compound, method, remark, result
"AlP(100) (F-43m) on top of SrTiO3(100) (Pm-3m), fit 3", r2SCAN+rVV10 with HSE06 band edges, -, ΔEv (AlP relative to SrTiO3) 2.28 eV; ΔEc (AlP relative to SrTiO3) 1.21 eV
NaErS2(10-14) (R-3m) on top of Si(100) (Fd-3m), r2SCAN+rVV10 with HSE06 band edges, 4f levels left out, ΔEv (NaErS2 relative to Si) -1.92 eV; ΔEc (NaErS2 relative to Si) 0.106 eV
F-43m SiC(110) on R-3c Cr2O3(01-12), r2SCAN+rVV10 with HSE06 band edges, -, ΔEv (SiC relative to Cr2O3) 1.79 eV; ΔEc (SiC relative to Cr2O3) -0.53 eV
CaF2(111) (Fm-3m) on top of MoS2(0001) (P63/mmc), r2SCAN+rVV10 with HSE06 band edges, -, ΔEv (CaF2 relative to MoS2) -4.16 eV; ΔEc (CaF2 relative to MoS2) 3.88 eV
MgB4(100) (Pnma) on top of Ge2Sb2Te5(0001) (P-3m1), r2SCAN+rVV10 with HSE06 band edges, -, ΔEv (MgB4 relative to Ge2Sb2Te5) 0.859 eV; ΔEc (MgB4 relative to Ge2Sb2Te5) 1.20 eV
InAs(110) (F-43m) on top of AlAs(100) (F-43m), r2SCAN+rVV10 with HSE06 band edges, -, ΔEv (InAs relative to AlAs) 0.553 eV; ΔEc (InAs relative to AlAs) -1.14 eV
BaTe(100) (Fm-3m) on top of HfZrO4(001) (P-1) [baddeleyite (001)], r2SCAN+rVV10 with HSE06 band edges, -, ΔEv (BaTe relative to HfZrO4) 2.53 eV; ΔEc (BaTe relative to HfZrO4) -0.79 eV
MgB7(011) (Imma) on top of Zn2PN3(100) (Cmc21), r2SCAN+rVV10 with HSE06 band edges, -, ΔEv (MgB7 relative to Zn2PN3) 1.28 eV; ΔEc (MgB7 relative to Zn2PN3) -0.781 eV
InGaSb2(100) (P-4m2) [zincblende (110)] on top of CuAlSe2(110) (I-42d), r2SCAN+rVV10 with HSE06 band edges, -, ΔEv (InGaSb2 relative to CuAlSe2) 1.13 eV; ΔEc (InGaSb2 relative to CuAlSe2) -1.07 eV
BP(110) (F-43m) on top of AlP(110) (F-43m), r2SCAN+rVV10 with HSE06 band edges, -, ΔEv (BP relative to AlP) 1.21 eV; ΔEc (BP relative to AlP) 0.899 eV
Ge(111) (Fd-3m) on top of AgAuF4(112) (I4/mcm), r2SCAN+rVV10 with HSE06 band edges, -, ΔEv (Ge relative to AgAuF4) 1.80 eV; ΔEc (Ge relative to AgAuF4) 0.17 eV
"I-42d CuInTe2(001) on I-42d CdSnAs2(100), fit 2", r2SCAN+rVV10, not checked against measurements, ΔEv (CuInTe2 relative to CdSnAs2) 0.70 eV; ΔEc (CuInTe2 relative to CdSnAs2) 0.99 eV
Si(111) (Fd-3m) on top of AgScSe2(10-10) (P-3m1), r2SCAN+rVV10 with HSE06 band edges, -, ΔEv (Si relative to AgScSe2) 0.49 eV; ΔEc (Si relative to AgScSe2) 0.26 eV
Ca2Ta2O7(100) (Fd-3m) on top of Cu2ZnSnS4(001) (I-4), r2SCAN+rVV10 with HSE06 band edges, -, ΔEv (Ca2Ta2O7 relative to Cu2ZnSnS4) -1.33 eV; ΔEc (Ca2Ta2O7 relative to Cu2ZnSnS4) 1.06 eV
I4/mmm K2MgH4(001) on P-3m1 Nd2O2S(01-11), r2SCAN+rVV10 with HSE06 band edges, 4f levels left out, ΔEv (K2MgH4 relative to Nd2O2S) 0.54 eV; ΔEc (K2MgH4 relative to Nd2O2S) 1.25 eV
BiInO3(110) (Pna21) on top of Ba2In2O5(100) (Ima2), r2SCAN+rVV10 with HSE06 band edges, -, ΔEv (BiInO3 relative to Ba2In2O5) -0.335 eV; ΔEc (BiInO3 relative to Ba2In2O5) 1.32 eV
InGaSb2(100) (P-4m2) [zincblende (110)] on top of ZnSnSb2(110) (I-42d), HSE06, not checked against measurements, ΔEv (InGaSb2 relative to ZnSnSb2) 0.00 eV; ΔEc (InGaSb2 relative to ZnSnSb2) -0.24 eV
Mg2SiO4(101) (Pnma) on top of CaH2(001) (Pnma), r2SCAN+rVV10 with HSE06 band edges, -, ΔEv (Mg2SiO4 relative to CaH2) -1.57 eV; ΔEc (Mg2SiO4 relative to CaH2) 1.08 eV
MgCl2(0001) (P-3m1) on top of La2O2S(0001) (P-3m1), r2SCAN+rVV10 with HSE06 band edges, -, ΔEv (MgCl2 relative to La2O2S) -3.40 eV; ΔEc (MgCl2 relative to La2O2S) -0.484 eV
PbTe(111) (Fm-3m) on top of Ta2O5(110) (C2/c), r2SCAN+rVV10 with HSE06 band edges, -, ΔEv (PbTe relative to Ta2O5) 3.02 eV
Pm-3m SrTiO3(100) on I4/mmm Ca2ZnN2(001), r2SCAN+rVV10 with HSE06 band edges, -, ΔEv (SrTiO3 relative to Ca2ZnN2) -1.69 eV; ΔEc (SrTiO3 relative to Ca2ZnN2) 0.0476 eV
Ge(110) (Fd-3m) on top of LaGaO3(100) (Pnma), r2SCAN+rVV10 with HSE06 band edges, -, ΔEv (Ge relative to LaGaO3) 4.71 eV; ΔEc (Ge relative to LaGaO3) -0.122 eV
SiGe(110) (F-43m) on top of ZnV2O6(001) (C2/m), r2SCAN+rVV10 with HSE06 band edges, -, ΔEv (SiGe relative to ZnV2O6) 2.98 eV; ΔEc (SiGe relative to ZnV2O6) 0.408 eV
Fm-3m MgS(100) on I41/amd In2S3(001), r2SCAN+rVV10 with HSE06 band edges, -, ΔEv (MgS relative to In2S3) 0.235 eV; ΔEc (MgS relative to In2S3) 2.14 eV
Fm-3m CaO(100) on Fm-3m GeTe(100), r2SCAN+rVV10 with HSE06 band edges, -, ΔEv (CaO relative to GeTe) -1.45 eV; ΔEc (CaO relative to GeTe) 3.58 eV
6H SiC(0001)B on top of LaYO3(110) (Pnma), r2SCAN+rVV10 with HSE06 band edges, -, ΔEv (SiC relative to LaYO3) 3.01 eV; ΔEc (SiC relative to LaYO3) -0.43 eV
SrZrO3(001) (Pnma) on top of Sr2Nb2O7(010) (Cmc21), r2SCAN+rVV10 with HSE06 band edges, -, ΔEv (SrZrO3 relative to Sr2Nb2O7) 0.280 eV; ΔEc (SrZrO3 relative to Sr2Nb2O7) 1.53 eV
Bi2MgO6(100) (P42/mnm) on top of ZrO2(100) (Pca21), r2SCAN+rVV10 with HSE06 band edges, -, ΔEv (Bi2MgO6 relative to ZrO2) -0.401 eV; ΔEc (Bi2MgO6 relative to ZrO2) -4.83 eV
MgCl2(0001) (P-3m1) on top of GaAs(110) (F-43m), r2SCAN+rVV10 with HSE06 band edges, -, ΔEv (MgCl2 relative to GaAs) -3.83 eV; ΔEc (MgCl2 relative to GaAs) 1.87 eV
"InGaP2(112) (P-4m2) [zincblende (110)] on top of CuInSe2(110) (I-42d), fit 2", HSE06, not checked against measurements, ΔEv (InGaP2 relative to CuInSe2) -0.23 eV; ΔEc (InGaP2 relative to CuInSe2) 0.83 eV
"ZnSe(100) (F-43m) on top of AlInP2(001) (P-4m2) [zincblende (100)], fit 4", HSE06, not checked against measurements, ΔEv (ZnSe relative to AlInP2) 0.05 eV; ΔEc (ZnSe relative to AlInP2) 0.22 eV
AgAlSe2(101) (I-42d) on top of PbSe(100) (Fm-3m), r2SCAN+rVV10 with HSE06 band edges, -, ΔEv (AgAlSe2 relative to PbSe) -0.51 eV